{"formula": "CdTe", "sg": "F-43m", "case": "Fe migration by the interstitial mechanism, zinc-blende, charge +2, unpaired electrons: 4", "xc": "r2SCAN meta-GGA", "remark": "The search reached its limit of time before it had tried every likely hop, so a lower path is likelier than usual", "migration barrier (in all three dimensions) [eV]": 0.59}
{"formula": "rutile germania", "case": "interstitial platinum diffusion, doubly positive", "xc": "r2SCAN meta-GGA", "migration barrier (along [0 0 1]) [eV]": 1.52, "upper bound on the migration barrier (in all three dimensions) [eV]": 1.70}
{"formula": "gallium phosphide", "case": "interstitial ruthenium diffusion, doubly positive", "xc": "HSE06 hybrid DFT", "remark": "At the highest saddle the closed shell isn't the lowest electronic state; If the spin changes on the way, to 2 unpaired electrons, the barrier in r2SCAN in the smaller cell could be as low as 1.57 eV", "migration barrier (in all three dimensions) [eV]": 1.91}
{"formula": "Ca2Ni7GaP3", "sg": "I-4m2", "case": "calcium diffusion via vacancies, path: the easiest", "xc": "r²SCAN on a learned potential's paths", "migration barrier [eV]": 0.86}